Task: estimate the AMSET without the carriers' screening of phonons (r2SCAN's bands fitted to HSE06's, with spin-orbit coupling) result for MgHgTe2 (I-42d) (temperature: 600, bands: hse06, carriers: holes, doping: 19).
Answer: mobility of holes at 600 K by AMSET 11 cm²/(V s), mobility of holes at 600 K by AMSET along the second-best axis 11 cm²/(V s), share of polar phonons in the pure crystal's scattering of holes at 600 K 97 %, rate at which polar phonons scatter holes in the pure crystal at 600 K 222.1 per ps, mobility with 10¹⁹ holes per cm³ at 600 K by AMSET 11 cm²/(V s) and conductivity with 10¹⁹ holes per cm³ at 600 K by AMSET 17 S/cm